r²SCAN gives Ag1 Au3 In2 Pd6 in Cm, #8 a unit cell volume (24 atoms) of 394.9 Å³.

PET-OMAD-S (machine-learned potential) predicts that Ge1 Mo3 Nb3 Si1 in R3, #146 has a conventional cell volume (hexagonal axes, Z = 3) of 371.0 Å³ and a volume per atom of 15.46 Å³.

HSE06 gives Ru1 Zn2 Zr3 in P4/mmm, #123 a unit cell volume (6 atoms) of 108.0 Å³.

r²SCAN predicts that Al6 Ru5 in Immm, #71 has a unit cell volume (Z = 2) of 313.3 Å³ and a volume per atom of 14.24 Å³.

optB86b-vdW gives zircon (ZrSiO<sub>4</sub>) a unit-cell volume (24 atoms) of 265.0 Å³.

PET-OMat-S (machine-learned potential) predicts that Ge-IV has a volume of the unit cell (16 atoms) of 348.8 Å³.

TM gives Ga1 N2 Sc1 in R3m, #160 (remark: doubtful: the cell isn't fully relaxed) a volume of the conventional unit cell (hexagonal axes) of 311.4 Å³, a number of formula units Z of 6 and a volume per atom of 12.97 Å³.

PBE gives ZrNb3B5 in Cmcm a conventional cell volume (36 atoms) of 398.5 Å³ and a volume per atom of 11.07 Å³.

r²SCAN predicts that Ga1 In1 P1 Sb1 in Pmm2, #25 has a cell volume V of 108.7 Å³ and a number of formula units Z of 1.

r²SCAN predicts that RuCu7 in Fm-3m has a unit cell volume of 378.2 Å³ and a number of formula units Z of 4.

r2SCAN+rVV10 predicts that Al1 Ni1 Pt1 Ti1 in F-43m, #216 has a unit cell volume of 220.7 Å³ and a number of atoms in the cell of 16.

r2SCAN+rVV10 predicts that CdGa2TeSe3 in P1 has a unit cell volume of 190.0 Å³ and a number of atoms in the cell of 7.

OFR2 gives Mg1 Ni1 O2 in I4<sub>1</sub>/amd, #141 (remark: not the ground state) a unit cell volume (16 atoms) of 145.6 Å³.

PBE gives Be2 La1 Pt3 in P6/mmm, #191 a cell volume (Z = 1) of 95.04 Å³.

r2SCAN+rVV10 predicts that Cd1 La2 Ni2 in Cmmm, #65 has a unit cell volume (10 atoms) of 225.7 Å³ and a volume per atom of 22.57 Å³.

r2SCAN+rVV10 predicts that Cr4 P3 Sb2 in P-1, #2 has a volume of the conventional unit cell (Z = 4) of 632.5 Å³.

PBEsol predicts that In4 Te4 Zr1 in P-1, #2 has a cell volume V of 265.5 Å³ and a number of atoms in the cell of 9.

PBE0 predicts that Al1 In1 N5 Sc3 in Imm2, #44 has a conventional cell volume of 219.5 Å³, a number of formula units Z of 2 and a volume per atom of 10.98 Å³.

r²SCAN predicts that Ga3 Ge2 O14 Sb1 Sr3 in P321, #150 has a volume of the conventional unit cell (Z = 1) of 311.9 Å³.

PBE predicts that Br3 Li5 O1 in Imm2, #44 has a unit cell volume of 663.5 Å³ and a number of atoms in the cell of 36.

PBE predicts that As2 Mo1 Rb1 Ru1 in I-4m2, #119 has a unit cell volume of 234.8 Å³ and a number of atoms in the cell of 10.

PBE predicts that Co1 F6 Ru1 in P312, #149 has a volume of the conventional unit cell of 137.9 Å³ and a number of atoms in the cell of 8.

r2SCAN+rVV10 predicts that K2LiBAs2 in Cccm has a cell volume of 624.5 Å³ and a number of atoms in the cell of 24.

PBE gives Ho5 In4 Ni2 in Pbam, #55 a unit cell volume (22 atoms) of 510.0 Å³.

r²SCAN predicts that SrCa2PbTe3Se in Pm has a unit cell volume of 264.1 Å³ and a number of formula units Z of 1.

PBEsol gives Cd1 Ge1 O6 Te1 in P312, #149 a unit cell volume of 107.9 Å³ and a number of formula units Z of 1.

PET-OMat-S (machine-learned potential) gives MgTi2Pd3 in P4/mmm a cell volume (6 atoms) of 95.28 Å³.

BLYP gives monoclinic BaBiO<sub>3</sub> in C2/m, #12 a volume of the unit cell of 364.0 Å³ and a number of formula units Z of 4.

r²SCAN predicts that Pd2 Si1 in P6<sub>3</sub>/mmc, #194 has a volume of the conventional unit cell of 84.92 Å³ and a number of formula units Z of 2.

PBE gives Cd1 Ga1 Os2 Zn4 in R-3m, #166 a unit cell volume (hexagonal axes) of 358.5 Å³ and a number of atoms in the cell of 24.

PBEsol gives Pt4InSb in C2/m a unit cell volume of 228.3 Å³, a number of atoms in the cell of 12 and a volume per atom of 19.02 Å³.

r2SCAN+rVV10 predicts that Cu3 In1 in I4/mmm, #139 has a volume of the conventional unit cell of 109.0 Å³ and a number of atoms in the cell of 8.